Simulation summary

According to DFT-r2SCAN, monoclinic AsPTa [P2/c, No. 13] (ε_[010] = -0.8%, uniaxial) has a unit-cell edge length a of 7.671 Å, a b lattice parameter of 6.672 Å, a c-axis length of 9.125 Å, a theoretical density of 9.380 g/cm3, an average nearest-neighbour interatomic distance of 2.515 Å and a minimum distance from P to its nearest neighbors of 2.247 Å. According to r2SCAN+D3, tetragonal F4LiLu [I4_1/a, No. 88] has a unit-cell edge length a of 5.089 Å and a c-axis length of 10.488 Å. In experiments on it, a = 5.132, c = 10.59 Å (scheelite type). At the DFT-r2SCAN level, a niobium atom occupying a silicon lattice site (site 1 of 2) in 4H-CSi (substitution level 1/16) shows a unit-cell edge length a of 3.107 Å, a c-axis length of 10.16 Å, an average nearest-neighbor distance at the 4-coordinate dopant site of 2.050 Å and a change in cell volume per atom of 2.734 %. At the DFT-r2SCAN level, monoclinic ordered In0.25Al0.75N [Pm, No. 6] (under biaxial strain of -2% in the (010) plane) shows a unit-cell edge length a of 5.085 Å, a b lattice parameter of 3.242 Å, a c-axis length of 5.479 Å, a theoretical density of 4.629 g/cm3, an average nearest-neighbour interatomic distance of 1.892 Å and a minimum distance from N to its nearest neighbors of 1.817 Å. According to DFT-r2SCAN, Ba2AlTaO6 [Fm-3m] (at 2 GPa) has a unit-cell edge length a of 7.945 Å, a theoretical density of 7.663 g/cm3, an average nearest-neighbour interatomic distance of 2.139 Å, a minimum distance from Ba to its nearest neighbors of 2.809 Å, a maximum first-shell bond length around barium of 2.809 Å and a relative volume change of -1.087 %. At the DFT-r2SCAN level, tetragonal O10Sr4Ti3 [I4/mmm, No. 139] (pressure: 12 GPa) shows a unit-cell edge length a of 3.829 Å, a c-axis length of 27.60 Å, a theoretical density of 5.368 g/cm3, an average nearest-neighbour interatomic distance of 2.066 Å, a minimum distance from Sr to its nearest neighbors of 2.389 Å and a maximum first-shell bond length around strontium of 2.723 Å. Measurements on O10Sr4Ti3 (Ruddlesden-Popper n=3, I4/mmm) at ambient pressure find a = 3.9 Å. At the DFT-r2SCAN level, tetragonal ordered Hf0.75Ti0.25N [I4/mmm, No. 139] shows a unit-cell edge length a of 4.471 Å, a c-axis length of 8.928 Å, a theoretical density of 11.90 g/cm3 and an average nearest-neighbour interatomic distance of 2.231 Å. According to DFT-r2SCAN, orthorhombic Al5Cu2Ir2Ni [Amm2, No. 38] has a unit-cell edge length a of 2.958 Å, a b lattice parameter of 4.184 Å, a c-axis length of 20.89 Å, a theoretical density of 9.057 g/cm3, an average nearest-neighbour interatomic distance of 2.531 Å and a shortest interatomic distance of 2.467 Å.